Computed values

## Cu2AuAgSr2Si4 (space group C222)
PBEsol results
density of states within about 0.4 eV of the Fermi level: 0.322 states/eV per atom
shear modulus (Hill average): 52.02 GPa
Young's modulus (Hill average): 131.6 GPa
highest zone-centre vibration of the computed cell: 377.6 cm⁻¹
energy of mixing from SrAuCuSi2 and SrAgCuSi2 in the I-4m2 structure: -0.738 meV/atom
Poisson's ratio (Hill average): 0.265

## Pd8GaAl2 (space group Immm)
r2SCAN results
interband ε2 (3 eV): 10
interband ε2 (5 eV): 4.9

## Ir2SrBaN2 (space group P-4m2)
r2SCAN results
mean interband ε2 from 800 to 2500 nm: 10

## CsHF (space group C2/m), +0.75% [100] uniaxial strain
r2SCAN results
lowest optical phonon at the zone centre (negative if imaginary): 34.00 cm⁻¹
mean electronic relative permittivity: 2.054
long-wavelength refractive index (mean over directions): 1.433

## TaGdSi (space group P4/nmm)
r2SCAN results
sizes of spin moments (with spin-orbit coupling, Gd): 7.25 μB
net spin moment (with spin-orbit coupling): 7.64 μB per formula unit

## Pu2NaRb3Se6 (space group C2/m)
r²SCAN+rVV10 results
mean electron mass: 20.00 electron masses

## Co3FeLa2 (space group Cm)
r2SCAN results
plasma frequency: 1.98 eV
rms Fermi velocity: 2.11 ×10⁵ m/s
resistivity times mean free path: 28.1 ×10⁻¹⁶ Ω m²
lowest plasma frequency: 1.32 eV
highest plasma frequency: 2.34 eV
resistivity times mean free path along best axis: 20.7 ×10⁻¹⁶ Ω m²

## Zn6IrRhBa2 (space group R-3m)
r2SCAN results
nearest neighbours (Ir–Zn): 2.45 Å
nearest neighbours (Rh–Zn): 2.45 Å
nearest neighbours (Ba–Zn): 3.41 Å